1. O'3-NaNiO2 (C2/m): r²SCAN+U root mean square displacement (RMSD) of Na along the crystallographic a axis at 298 K 0.089 angstrom, Na rms displacement from equilibrium along b, ⟨u_b²⟩^(1/2), at 298 K 0.086 angstrom, root-mean-square displacement of sodium along the c axis at 298 K 0.086 angstrom, root mean square displacement (RMSD) of Ni along the crystallographic a axis at 298 K 0.062 angstrom, Ni rms displacement from equilibrium along b, ⟨u_b²⟩^(1/2), at 298 K 0.051 angstrom, root-mean-square displacement of nickel along the c axis at 298 K 0.065 angstrom
2. tetragonal Cu₂HgSnTe₄ (001) (I4̄2m): r2SCAN surface ionization potential 4.80 eV
3. B19 MgCd (101), terminated by Cd over Mg: r2SCAN specific surface energy 0.83 J m⁻²
4. tetragonal Hf₃P (100) (I4̄), 10.6 Å slab: r²SCAN+SOC DOS within ~0.2 eV of EF 0.729 states/eV per atom
5. tetragonal GdMoO₄ (I4₁/amd): MACE-MPA-0 (machine-learned potential) volume per atom 15.5 Å^3/atom
6. triclinic C₁₁H₁₄N₂O₃ (P1): r²SCAN+rVV10 E_hull 236 meV/atom, cohesive energy per atom 4.73 eV atom⁻¹, density 1.34 g/cm^3
7. cubic VWMo₂ (100) (Fm3̄m), terminated by half a plane of Mo over VW: r2SCAN specific surface energy 3.79 J m⁻²
8. monoclinic PbSe (Cm): r²SCAN+rVV10 stiffness coefficient c46 5.3 GPa